Calculated properties

1. Y6CSe2S3 in C2/m: DFT (r2SCAN) (remark: metallic, and in good metals electrons carry most of the heat) bulk modulus divided by modulus of rigidity 1.54, longitudinal sound velocity 5.60 km s⁻¹, shear wave velocity 3.30 km s⁻¹, mean sound velocity v_m 3.66 km s⁻¹, Debye temperature 391 K, glass limit of κ_lat 0.88 W/m·K
2. KLiO in R3m: DFT-PBEsol ρ 2.260 g/cm3, average nearest-neighbour interatomic distance 2.210 Å, unit-cell parameter a 3.442 Å, cell length c 13.33 Å, average Li-site bond length (3 nearest neighbors) 2.005 Å
3. copper ditelluride in P-3m1: r²SCAN+rVV10 interband ε_2 at 3 eV 3.2, interband ε_2 at 5 eV 4.6
4. C22H18O2 in P-1, at a pressure of 4 GPa: r²SCAN+D3(BJ) (remark: doubtful: the cell isn't fully relaxed) hole effective mass m_h* harmonically averaged over directions 2.877 mₑ
5. Zr2LaKO6 in C2/m: DFT (r2SCAN) E_f -3.4 eV/atom
6. La3Ge2S8Cl in C2/c: DFT (r2SCAN) germanium electric field gradient (V_zz) -2.27 ×10²¹ V/m², EFG asymmetry parameter η at the Ge site 0.13, Ge NQCC (absolute value) 10.7 MHz, highest-frequency Ge NQR line 1.79 MHz, chlorine electric field gradient (V_zz) -5.21 ×10²¹ V/m², EFG asymmetry parameter η at the Cl site 0.13
7. PtSr2TeO6 in C2/m: DFT (r2SCAN) stiffness coefficient c46 3.3 GPa
8. Fe2MoB4 in Immm: DFT (r2SCAN) maximum on-site magnetic moment 1.92 μB, μ_0M_s 0.00 T, abs((N_↑ − N_↓)/(N_↑ + N_↓)) at E_F 0.00 %, min(E_non-FM) − E_FM -86 meV per magnetic atom
9. Bi5SbSe2Te7 in Cm, two-dimensional structure, 1 monolayer: PET-OMat-S+D3(BJ) (machine-learned potential) E_f -0.2 eV/atom
10. VIn3O6 in R-3: r²SCAN+U volume per atom 12 Å³/atom
11. Os4Tm5Ge10 in P4/mbm: DFT (r2SCAN) orbital-resolved DOS at E_F for Tm 5d (eV⁻¹ per Tm atom) 0.40, orbital-resolved DOS at E_F for Os 5d (eV⁻¹ per Os atom) 0.84, orbital-resolved DOS at E_F for Ge 4s (eV⁻¹ per Ge atom) 0.039, orbital-resolved DOS at E_F for Ge 4p (eV⁻¹ per Ge atom) 0.29
12. In5La4 in P63/mcm: DFT (r2SCAN) interband ε_2 at 3 eV 8.0, interband ε_2 at 5 eV 7.0
13. HfTa4VC6 in P-3m1: r²SCAN+D3(BJ)-ATM volume per atom 11 Å³/atom
14. Pt2Sm5O12 in C2/m: DFT (r2SCAN) (remark: 4f levels left out) total magnetic moment without the 4f contribution 1 μB per formula unit, magnetization excluding 4f moments 0.043 T, Fermi-level spin polarization in percent (4f moments excluded) -93
15. Ga5As2PS3 in Pmm2: DFT (r2SCAN) bulk modulus B_0 53 GPa
16. YBiP2O8 in I-4m2, Mg substitutional on Y (MgY), Δμ at the growth limit of lowest defect ΔH_f: r²SCAN with HSE06 band edges (remark: further charges may be stable) formation energy ΔE_f with the Fermi level at the center of the bandgap -0.13 eV
17. ZnMg5O6 in C2/m: hybrid DFT (HSE06) theoretical band-gap energy 5.5 eV
18. YTlTe4 in P4/nmm: r²SCAN+rVV10 ρ 7.20 g/cm3, signed distance to the hull of all other phases (positive above) 42 meV atom⁻¹, cohesive energy (E_coh) 3.57 eV/atom, Fermi-level density of states 0.20 per eV per atom
19. Ga2Sr3P4 in Pnnm, hole transport: r²SCAN+SOC (remark: The undoped crystal's own electrons and holes change the coefficient by 10 μV/K or more up to 10¹⁹ per cm³ at 900 K, and the second set's often at heavier doping and lower temperature too. Those values hang on the gap, and on giving electrons and holes the same relaxation time. r2SCAN usually makes a gap too narrow. HSE06 gives these bands a gap of 1.20 eV) thermoelectric power at 600 K and a carrier density of 1e+18 cm⁻³ 564 μV K⁻¹, thermoelectric power at 600 K and a carrier density of 1e+19 cm⁻³ 369 μV K⁻¹, thermoelectric power at 600 K and a carrier density of 1e+20 cm⁻³ 181 μV K⁻¹, thermoelectric power at 600 K and a carrier density of 1e+21 cm⁻³ 48 μV K⁻¹
20. C4H4Ag2O4S in P21/c: r²SCAN+rVV10 VB1–VB2 splitting 0.00 eV
21. Mn3Fe in P1, (10-1) surface: DFT (r2SCAN) E_surf 1.8 J/m²
22. Y2Ti4In3C3 in C2/c: DFT (r2SCAN) E_f -0.7 eV/atom
23. YCu3S3 in R-3: DFT (r2SCAN) shear modulus of elasticity 38.4 GPa, E-modulus 100 GPa, Poisson's ratio 0.30, ρ 5.10 g/cm3, bulk modulus B 83.7 GPa, A^U 0.50 [experimental value: YCu3S3 (trigonal, P-3): density 4.7 g/cm³ (pycnometric)]
24. NiCu2SiO5 in C2/m: r²SCAN+U asymptotic Curie temperature -26 K